Crystal  Space group  Method  Net moment [μB/formula unit]
Li5 O24 Sr4 Ta7  R3, #146  DFT-r2SCAN  0.00